{"compound": "Cr2RuC", "space_group": "R3m", "method": "r²SCAN", "field gradient Vzz (Ru) [×10²¹ V/m²]": -3.36, "field gradient's asymmetry (Ru)": 0.08, "quadrupole coupling size (Ru) [MHz]": 37.4, "highest NQR line (Ru) [MHz]": 11.2, "field gradient Vzz (C) [×10²¹ V/m²]": 0.44, "field gradient's asymmetry (C)": 0.23}
{"compound": "ScRhIn", "space_group": "Pnma, no. 62", "method": "r²SCAN", "field gradient Vzz (Sc) [×10²¹ V/m²]": 3.56, "field gradient's asymmetry (Sc)": 0.03, "quadrupole coupling size (Sc) [MHz]": 18.9, "highest NQR line (Sc) [MHz]": 4.06, "field gradient Vzz (Rh) [×10²¹ V/m²]": -11.0, "field gradient's asymmetry (Rh)": 0.53}
{"compound": "Y3NiAlS7", "space_group": "P63, no. 173", "method": "r²SCAN", "field gradient Vzz (Y) [×10²¹ V/m²]": -5.65, "field gradient's asymmetry (Y)": 0.27, "field gradient Vzz (Ni) [×10²¹ V/m²]": 1.11, "field gradient's asymmetry (Ni)": 0.00, "quadrupole coupling size (Ni) [MHz]": 4.34, "highest NQR line (Ni) [MHz]": 2.17}
{"compound": "ScIr3", "space_group": "I4/mmm", "method": "r²SCAN", "field gradient Vzz (Sc) [×10²¹ V/m²]": -0.10, "field gradient's asymmetry (Sc)": 0.00, "quadrupole coupling size (Sc) [MHz]": 0.514, "highest NQR line (Sc) [MHz]": 0.110}
{"compound": "Ca2MnAl2Si4BO16", "space_group": "P-1, no. 2", "method": "r²SCAN+U", "field gradient Vzz (Mn) [×10²¹ V/m²]": 4.42, "field gradient's asymmetry (Mn)": 0.51, "quadrupole coupling size (Mn) [MHz]": 35.3, "highest NQR line (Mn) [MHz]": 10.1, "field gradient Vzz (B) [×10²¹ V/m²]": -0.60, "field gradient's asymmetry (B)": 0.77}
{"compound": "NaTlMnBr4", "space_group": "P21/m, no. 11", "method": "r²SCAN+U+rVV10", "field gradient Vzz (Mn) [×10²¹ V/m²]": 1.56, "field gradient's asymmetry (Mn)": 0.71, "quadrupole coupling size (Mn) [MHz]": 12.5, "highest NQR line (Mn) [MHz]": 3.47}
{"compound": "YRh3H6", "space_group": "R32, no. 155", "method": "r²SCAN", "field gradient Vzz (Y) [×10²¹ V/m²]": 0.50, "field gradient's asymmetry (Y)": 0.00}
{"compound": "Cs2BaCdBr6", "space_group": "P21/c, no. 14", "method": "r²SCAN+rVV10", "field gradient Vzz (Cs) [×10²¹ V/m²]": -2.73, "field gradient's asymmetry (Cs)": 0.94, "quadrupole coupling size (Cs) [MHz]": 0.227, "highest NQR line (Cs) [MHz]": 0.044, "field gradient Vzz (Ba) [×10²¹ V/m²]": -1.00, "field gradient's asymmetry (Ba)": 0.97}
{"compound": "Na2SrV3O9", "space_group": "P21/c, no. 14", "method": "r²SCAN+U", "field gradient Vzz (Sr) [×10²¹ V/m²]": -3.84, "field gradient's asymmetry (Sr)": 0.68, "quadrupole coupling size (Sr) [MHz]": 28.3, "highest NQR line (Sr) [MHz]": 4.54}
{"compound": "C32H36Al2Cl2CrN2S2", "space_group": "P-1", "method": "r²SCAN+rVV10", "field gradient Vzz (S) [×10²¹ V/m²]": -22.4, "field gradient's asymmetry (S)": 0.75, "quadrupole coupling size (S) [MHz]": 37.6, "highest NQR line (S) [MHz]": 20.5, "field gradient Vzz (Cl) [×10²¹ V/m²]": -8.19, "field gradient's asymmetry (Cl)": 0.22}
{"compound": "Cs3Rb2TlBr6", "space_group": "C2/m, no. 12", "method": "r²SCAN+rVV10", "field gradient Vzz (Rb) [×10²¹ V/m²]": 1.20, "field gradient's asymmetry (Rb)": 0.19, "quadrupole coupling size (Rb) [MHz]": 3.88, "highest NQR line (Rb) [MHz]": 1.95, "field gradient Vzz (Tl) [×10²¹ V/m²]": 1.89, "field gradient's asymmetry (Tl)": 0.14}
{"compound": "TiAl", "space_group": "Pmma", "method": "r²SCAN", "field gradient Vzz (Ti) [×10²¹ V/m²]": -2.46, "field gradient's asymmetry (Ti)": 0.09, "quadrupole coupling size (Ti) [MHz]": 14.7, "highest NQR line (Ti) [MHz]": 3.15, "field gradient Vzz (Al) [×10²¹ V/m²]": -1.31, "field gradient's asymmetry (Al)": 0.58}
{"compound": "C4H2Cl2N2S", "space_group": "P21/c, no. 14", "method": "r²SCAN+rVV10", "field gradient Vzz (S) [×10²¹ V/m²]": 26.6, "field gradient's asymmetry (S)": 0.93, "quadrupole coupling size (S) [MHz]": 44.6, "highest NQR line (S) [MHz]": 25.3}
{"compound": "ZrCl3", "space_group": "P63/mcm, no. 193", "method": "r²SCAN+rVV10", "field gradient Vzz (Zr) [×10²¹ V/m²]": -13.3, "field gradient's asymmetry (Zr)": 0.00, "quadrupole coupling size (Zr) [MHz]": 56.6, "highest NQR line (Zr) [MHz]": 17.0, "field gradient Vzz (Cl) [×10²¹ V/m²]": -4.17, "field gradient's asymmetry (Cl)": 0.41}
{"compound": "MgAu3Zn4", "space_group": "Immm, no. 71", "method": "r²SCAN", "field gradient Vzz (Mg) [×10²¹ V/m²]": 0.67, "field gradient's asymmetry (Mg)": 0.39, "quadrupole coupling size (Mg) [MHz]": 3.20, "highest NQR line (Mg) [MHz]": 0.934}
{"compound": "C12H9Cl4NO", "space_group": "P-1, no. 2", "method": "r²SCAN+rVV10", "field gradient Vzz (O) [×10²¹ V/m²]": 14.8, "field gradient's asymmetry (O)": 0.53, "quadrupole coupling size (O) [MHz]": 9.17, "highest NQR line (O) [MHz]": 2.62, "field gradient Vzz (N) [×10²¹ V/m²]": -7.32, "field gradient's asymmetry (N)": 0.35}